Simulation summary

## Ag2MgGeS2Te2 in Fmm2
PET-OMat-S (machine-learned potential) results
unit-cell volume (32 atoms): 877.3 Å³

## Ac₂NOCl in P3m1
DFT-r2SCAN results
unit-cell volume: 117.2 Å³
number of atoms in the cell: 5
volume per atom: 23.43 Å³

## Ga₂BAs₂Sb in I-4m2
MACE-MPA-0 (machine-learned potential) results
unit-cell volume: 258.9 Å³
number of atoms in the cell: 12

## LiI in P-3m1
r2SCAN+D3(BJ) results
unit-cell volume: 127.6 Å³
number of formula units Z: 2

## tetragonal SrZrO₃ in I4/mcm
AM05 results
unit-cell volume (Z = 4): 276.9 Å³

## CsCdP (cesium cadmium phosphide) in Cmcm
r2SCAN+rVV10 results
unit-cell volume (Z = 4): 435.1 Å³

## Y₄AsPTe₂ in P2/m
r2SCAN+rVV10 results
unit-cell volume (8 atoms): 209.4 Å³

## IrMnCoSi (iridium manganese cobalt silicide) in F-43m
vdW-DF-cx results
unit-cell volume (16 atoms): 196.1 Å³
volume per atom: 12.26 Å³

## CoNi₂Si₆ (cobalt nickel silicide) in P-3m1
DFT-PBE results
unit-cell volume: 118.6 Å³
number of atoms in the cell: 9

## AuSiAs in Cmc2₁
DFT-r2SCAN results
unit-cell volume: 277.6 Å³
number of formula units Z: 4
volume per atom: 23.13 Å³

## Al8As3Sb5 in R3m
DFT-HSE06 results
unit-cell volume (hexagonal axes, 48 atoms): 1289 Å³

## Na-La-In-Pb compound Na₂LaInPb₄ in I4/mmm
r2SCAN+rVV10 results
unit-cell volume (16 atoms): 453.0 Å³